Simulation summary

CsCl-type CdYb / r²SCAN / unscreened Drude plasma energy: 4.60 eV / energy of the lowest plasmon mode: 6.75 eV / localised surface plasmon Q factor (−ε1/ε2) for 633 nm light: 0.45 / solar absorptance αs (opaque): 34 % / visible transmittance T_vis at a film thickness of 10 nm: 40 % / average interband ε₂ between 800 and 2500 nm: 40
PtVTa₂N (P4/mmm) / r²SCAN / unscreened Drude plasma energy: 3.87 eV / smallest principal Drude plasma energy ħω_p: 3.41 eV / energy of the lowest plasmon mode: 14.07 eV / solar absorptance αs (opaque): 44 % / visible transmittance T_vis at a film thickness of 10 nm: 19 % / bandwidth of hyperbolic dispersion: 0.00 eV
Al₈IrY₂ (P4/mmm) / r²SCAN / unscreened Drude plasma energy: 4.69 eV / smallest principal Drude plasma energy ħω_p: 3.16 eV / energy of the lowest plasmon mode: 15.83 eV / solar absorptance αs (opaque): 42 % / visible transmittance T_vis at a film thickness of 10 nm: 20 % / bandwidth of hyperbolic dispersion: 0.00 eV
GaRh₂LaGe (I4mm) / r²SCAN / unscreened Drude plasma energy: 4.28 eV / smallest principal Drude plasma energy ħω_p: 3.34 eV / energy of the lowest plasmon mode: 14.09 eV / solar absorptance αs (opaque): 45 % / visible transmittance T_vis at a film thickness of 10 nm: 30 % / bandwidth of hyperbolic dispersion: 0.00 eV
Al₂Ni₈Si (C2/m) / r²SCAN / unscreened Drude plasma energy: 4.27 eV / smallest principal Drude plasma energy ħω_p: 3.90 eV / energy of the lowest plasmon mode: 18.68 eV / localised surface plasmon Q factor (−ε1/ε2) for 633 nm light: 0.48 / solar absorptance αs (opaque): 36 % / visible transmittance T_vis at a film thickness of 10 nm: 28 %
RhFe₄Hf (F-43m) / r²SCAN / unscreened Drude plasma energy: 3.46 eV / energy of the lowest plasmon mode: 9.34 eV / localised surface plasmon Q factor (−ε1/ε2) for 633 nm light: 0.26 / solar absorptance αs (opaque): 38 % / visible transmittance T_vis at a film thickness of 10 nm: 19 % / average interband ε₂ between 800 and 2500 nm: 47
Zn₉Ni₂Ca₃ (Immm) / r²SCAN / unscreened Drude plasma energy: 4.41 eV / smallest principal Drude plasma energy ħω_p: 3.70 eV / energy of the lowest plasmon mode: 12.11 eV / localised surface plasmon Q factor (−ε1/ε2) for 633 nm light: 0.60 / solar absorptance αs (opaque): 30 % / visible transmittance T_vis at a film thickness of 10 nm: 27 %
Mo3PtN (Pm-3m) / r²SCAN / unscreened Drude plasma energy: 5.70 eV / energy of the lowest plasmon mode: 11.77 eV / localised surface plasmon Q factor (−ε1/ε2) for 633 nm light: 0.04 / solar absorptance αs (opaque): 32 % / visible transmittance T_vis at a film thickness of 10 nm: 16 % / average interband ε₂ between 800 and 2500 nm: 52
CuZr₂B₂ (Cmmm) / r²SCAN / unscreened Drude plasma energy: 4.31 eV / smallest principal Drude plasma energy ħω_p: 4.03 eV / energy of the lowest plasmon mode: 18.53 eV / solar absorptance αs (opaque): 50 % / visible transmittance T_vis at a film thickness of 10 nm: 36 % / bandwidth of hyperbolic dispersion: 0.00 eV
Os₂SmB₂ (Fddd) / r²SCAN / unscreened Drude plasma energy: 2.85 eV / smallest principal Drude plasma energy ħω_p: 1.91 eV / energy of the lowest plasmon mode: 17.75 eV / solar absorptance αs (opaque): 49 % / visible transmittance T_vis at a film thickness of 10 nm: 21 % / bandwidth of hyperbolic dispersion: 0.00 eV
Sc2B3C (Pmm2) / r²SCAN / unscreened Drude plasma energy: 5.16 eV / smallest principal Drude plasma energy ħω_p: 4.87 eV / energy of the lowest plasmon mode: 21.05 eV / solar absorptance αs (opaque): 51 % / visible transmittance T_vis at a film thickness of 10 nm: 37 % / bandwidth of hyperbolic dispersion: 0.00 eV
Ru₃LaSi₂ (P6/mmm) / r²SCAN / unscreened Drude plasma energy: 2.45 eV / smallest principal Drude plasma energy ħω_p: 1.92 eV / energy of the lowest plasmon mode: 15.89 eV / solar absorptance αs (opaque): 50 % / visible transmittance T_vis at a film thickness of 10 nm: 25 % / bandwidth of hyperbolic dispersion: 0.00 eV
IrRhCr₂ (Cmmm) / r²SCAN / unscreened Drude plasma energy: 5.21 eV / smallest principal Drude plasma energy ħω_p: 5.02 eV / energy of the lowest plasmon mode: 11.20 eV / localised surface plasmon Q factor (−ε1/ε2) for 633 nm light: 0.29 / solar absorptance αs (opaque): 33 % / visible transmittance T_vis at a film thickness of 10 nm: 17 %
Pu3F8 (Pm-3m) / r²SCAN+U / unscreened Drude plasma energy: 0.60 eV / energy of the lowest plasmon mode: 0.64 eV / onset of interband transitions: 3.34 eV / transparency bandwidth above the plasmon resonance: 2.70 eV / solar absorptance αs (opaque): 93 % / visible transmittance T_vis at a film thickness of 10 nm: 97 %
GaPtSc (Pnma) / r²SCAN / unscreened Drude plasma energy: 4.68 eV / smallest principal Drude plasma energy ħω_p: 3.72 eV / energy of the lowest plasmon mode: 13.39 eV / solar absorptance αs (opaque): 43 % / visible transmittance T_vis at a film thickness of 10 nm: 33 % / bandwidth of hyperbolic dispersion: 0.00 eV
Hf2In (I4/mmm) / r²SCAN / unscreened Drude plasma energy: 4.56 eV / smallest principal Drude plasma energy ħω_p: 3.80 eV / energy of the lowest plasmon mode: 13.87 eV / solar absorptance αs (opaque): 46 % / visible transmittance T_vis at a film thickness of 10 nm: 19 % / bandwidth of hyperbolic dispersion: 0.00 eV
Pd3InSb2 (Cmcm) / r²SCAN / unscreened Drude plasma energy: 4.89 eV / smallest principal Drude plasma energy ħω_p: 4.60 eV / energy of the lowest plasmon mode: 11.52 eV / localised surface plasmon Q factor (−ε1/ε2) for 633 nm light: 0.63 / solar absorptance αs (opaque): 32 % / visible transmittance T_vis at a film thickness of 10 nm: 29 %
Rh₂V₅Nb (P-4m2) / r²SCAN / unscreened Drude plasma energy: 3.69 eV / energy of the lowest plasmon mode: 10.75 eV / localised surface plasmon Q factor (−ε1/ε2) for 633 nm light: 0.31 / solar absorptance αs (opaque): 32 % / visible transmittance T_vis at a film thickness of 10 nm: 12 % / bandwidth of hyperbolic dispersion: 0.00 eV
PtCa₂Ge₂ (C2/m) / r²SCAN / unscreened Drude plasma energy: 3.46 eV / smallest principal Drude plasma energy ħω_p: 2.00 eV / energy of the lowest plasmon mode: 13.62 eV / solar absorptance αs (opaque): 52 % / visible transmittance T_vis at a film thickness of 10 nm: 32 % / bandwidth of hyperbolic dispersion: 0.06 eV
Zn₁₆Ti (Cmcm) / r²SCAN / unscreened Drude plasma energy: 3.74 eV / smallest principal Drude plasma energy ħω_p: 3.24 eV / energy of the lowest plasmon mode: 13.04 eV / localised surface plasmon Q factor (−ε1/ε2) for 633 nm light: 0.19 / solar absorptance αs (opaque): 30 % / visible transmittance T_vis at a film thickness of 10 nm: 9 %
AlAg₂BaS₄ (I222) / r²SCAN / unscreened Drude plasma energy: 1.95 eV / smallest principal Drude plasma energy ħω_p: 1.87 eV / energy of the lowest plasmon mode: 14.15 eV / solar absorptance αs (opaque): 79 % / visible transmittance T_vis at a film thickness of 10 nm: 86 % / bandwidth of hyperbolic dispersion: 0.00 eV
IrCaSi₃ (I4mm) / r²SCAN / unscreened Drude plasma energy: 4.45 eV / smallest principal Drude plasma energy ħω_p: 4.23 eV / energy of the lowest plasmon mode: 18.11 eV / localised surface plasmon Q factor (−ε1/ε2) for 633 nm light: 0.47 / solar absorptance αs (opaque): 39 % / visible transmittance T_vis at a film thickness of 10 nm: 28 %
InMg₂Y (P4/mmm) / r²SCAN / unscreened Drude plasma energy: 4.90 eV / smallest principal Drude plasma energy ħω_p: 4.46 eV / energy of the lowest plasmon mode: 11.99 eV / solar absorptance αs (opaque): 40 % / visible transmittance T_vis at a film thickness of 10 nm: 26 % / bandwidth of hyperbolic dispersion: 0.00 eV
Mo₂W (I4/mmm) / r²SCAN / unscreened Drude plasma energy: 7.95 eV / energy of the lowest plasmon mode: 10.86 eV / solar absorptance αs (opaque): 35 % / visible transmittance T_vis at a film thickness of 10 nm: 15 % / bandwidth of hyperbolic dispersion: 0.00 eV / average interband ε₂ between 800 and 2500 nm: 20
Bi₂Pd₇SrP₂ (C2/m) / r²SCAN / unscreened Drude plasma energy: 3.71 eV / smallest principal Drude plasma energy ħω_p: 2.82 eV / energy of the lowest plasmon mode: 12.40 eV / localised surface plasmon Q factor (−ε1/ε2) for 633 nm light: 0.02 / solar absorptance αs (opaque): 44 % / visible transmittance T_vis at a film thickness of 10 nm: 31 %
Au₃Cu₄Ni (I4/mmm) / r²SCAN / unscreened Drude plasma energy: 6.47 eV / smallest principal Drude plasma energy ħω_p: 6.30 eV / localised surface plasmon Q factor (−ε1/ε2) for 633 nm light: 0.88 / solar absorptance αs (opaque): 29 % / visible transmittance T_vis at a film thickness of 10 nm: 30 % / bandwidth of hyperbolic dispersion: 0.00 eV
AuTh₂ (I4/mcm) / r²SCAN / unscreened Drude plasma energy: 3.93 eV / smallest principal Drude plasma energy ħω_p: 3.67 eV / energy of the lowest plasmon mode: 13.02 eV / localised surface plasmon Q factor (−ε1/ε2) for 633 nm light: 0.77 / solar absorptance αs (opaque): 25 % / visible transmittance T_vis at a film thickness of 10 nm: 18 %
AlNi₂La₂ (P4/mbm) / r²SCAN / unscreened Drude plasma energy: 3.63 eV / smallest principal Drude plasma energy ħω_p: 3.35 eV / energy of the lowest plasmon mode: 12.61 eV / localised surface plasmon Q factor (−ε1/ε2) for 633 nm light: 0.13 / solar absorptance αs (opaque): 38 % / visible transmittance T_vis at a film thickness of 10 nm: 21 %
CoFeGd₂Si₂ (P-4m2) / r²SCAN / unscreened Drude plasma energy: 3.16 eV / smallest principal Drude plasma energy ħω_p: 2.49 eV / energy of the lowest plasmon mode: 16.02 eV / localised surface plasmon Q factor (−ε1/ε2) for 633 nm light: 0.03 / solar absorptance αs (opaque): 51 % / visible transmittance T_vis at a film thickness of 10 nm: 39 %
SrPd2B2C (I4/mmm) / r²SCAN / unscreened Drude plasma energy: 3.80 eV / smallest principal Drude plasma energy ħω_p: 3.66 eV / solar absorptance αs (opaque): 53 % / bandwidth of hyperbolic dispersion: 0.00 eV / average interband ε₂ between 800 and 2500 nm: 13
NiFeTi₂ (P4/mmm) / r²SCAN / unscreened Drude plasma energy: 5.26 eV / energy of the lowest plasmon mode: 15.41 eV / solar absorptance αs (opaque): 43 % / visible transmittance T_vis at a film thickness of 10 nm: 24 % / bandwidth of hyperbolic dispersion: 0.00 eV / average interband ε₂ between 800 and 2500 nm: 24
Ga₃RuY (Pm-3m) / r²SCAN / unscreened Drude plasma energy: 3.43 eV / energy of the lowest plasmon mode: 16.03 eV / solar absorptance αs (opaque): 47 % / visible transmittance T_vis at a film thickness of 10 nm: 20 % / average interband ε₂ between 800 and 2500 nm: 22